Simulation summary

compound & symmetry & functional & volume of the unit cell [Å³] & number of atoms in the cell \\
\hline
NiAs-type BaO & P63/mmc & r2SCAN+rVV10 & 80.88 & 4 \\